At the DFT (PBEsol) level, FeMn₃Y₂Si₄ (P4̄m2, no. 115) shows a net magnetic moment of 6.03 μB/formula unit.

According to r2SCAN meta-GGA, Pd₆CrHf (P4/mmm, no. 123) (remark: another spin order may be lower) has a magnetic moment of 3.33 μB per formula unit.

According to optB86b-vdW, Au₄P₂S₆ (C2/m, no. 12) has a total magnetic moment per formula unit of 0.00 μ_B.

According to r2SCAN meta-GGA, Pt₄Ba₂Si (I4̄m2, no. 119) has a magnetic moment of 0.00 μB per formula unit.

According to r2SCAN meta-GGA, SrFe2Se4 (I422) has a magnetic moment of 0.00 μB per formula unit.

At the r2SCAN meta-GGA level, Cd₂Pd (P4/mmm, no. 123) shows a total moment μ_tot of 0.00 μB per formula unit.

At the DFT (PBEsol) level, BiMn₂SbSe₄I₂ (Cm, no. 8) (remark: another spin order may be lower) shows a net magnetic moment of 10.0 μB per formula unit.

At the HSE06 hybrid DFT level, L12 Fe₃Ge shows a total magnetic moment of 8.09 μB per formula unit.

At the PBE+U level, Zn₁₀RhEu₃ (Pmmm, no. 47) (remark: another spin order may be lower) shows a net magnetic moment of 21.97 μB/formula unit.

According to DFT (PBEsol), AgTiF₆ (P1̄, no. 2) (remark: other calculations of this phase find no net moment) has a net magnetic moment of 1.00 μB per formula unit.

According to r2SCAN meta-GGA, Ir₅Y₁₁O₂₈ (P1, no. 1) has a total spin moment of 2.00 μB/formula unit.

According to r2SCAN meta-GGA, Cs3Cu6O8 (P2/m) has a magnetic moment of 0.00 μB/formula unit.

At the r2SCAN meta-GGA level, Al₄CuTi₇ (Pm, no. 6) shows a net moment of 2.84 μB/formula unit.

According to DFT (PBE), La₂NiMnO₆ (lanthanum nickel manganite) (I4/m, no. 87) has a net moment per formula unit of 5.0 μB.

At the r2SCAN meta-GGA level, Ir₂O₂F₃ (C2/c, no. 15) shows a magnetic moment of 0.00 μB/formula unit.

At the r2SCAN+U level, CoFeCrO4 (Imma) shows a total moment μ_tot of 1.00 μB per formula unit.

According to r2SCAN meta-GGA, Mn2Ga2Sn (C2/m) has a net moment per formula unit of 0.00 μB.

According to r2SCAN meta-GGA, Sn₄PtCo (P4/mmm, no. 123) has a total magnetic moment per formula unit of 0.00 μB.

At the PBEsol+SOC level, Ni₃Pd₃Mn₂ (Pmmm, no. 47) shows a net magnetic moment of 9.56 μB/formula unit.

At the r2SCAN meta-GGA level, Li5V3O8 (F222) shows a magnetic moment of 2.00 μB per formula unit.

At the r2SCAN meta-GGA level, Fe4Co3 (I4/mmm) shows a total magnetic moment of 17.08 μB per formula unit.

According to HSEsol, KAg3S2 (P-3m1) has a magnetic moment of 0.00 μB per formula unit.

At the r2SCAN meta-GGA level, NiZnO₂ (I4₁/amd, no. 141) shows a total magnetic moment per formula unit of 0.00 μB.

According to r2SCAN meta-GGA, α-ferric oxide (R3̄c, no. 167) has a total magnetic moment per formula unit of 0.00 μ_B.

At the r2SCAN meta-GGA level, CoNi3Pt2 (P-1) shows a total moment μ_tot of 5.11 μB per formula unit.

According to r2SCAN+rVV10, orthorhombic Ca2Si (Pnma) has a net moment per formula unit of 0.00 μB.

According to r2SCAN meta-GGA, Am₂O₅C (Cmcm, no. 63) has a magnetic moment of 12.0 μB per formula unit.

At the HSE06 hybrid DFT level, MnCd₄Se₂Te₃ (Imm2, no. 44) (remark: not the ground state) shows a total magnetic moment of 5.0 μB/formula unit.

According to r2SCAN meta-GGA, Ti₅Si (Cmmm, no. 65) has a total magnetic moment per formula unit of 0.00 μ_B.

At the DFT (PBEsol) level, NiMnBr₄ (P4/nbm, no. 125) (remark: another spin order may be lower) shows a total spin moment per formula unit of 3.0 μB.

At the MS2 level, Ir₃La (R3̄m, no. 166) shows a total magnetic moment per formula unit of 0.00 μB.

According to r2SCAN meta-GGA, K3Au5Pb (Imma) has a magnetic moment of 0.00 μB per formula unit.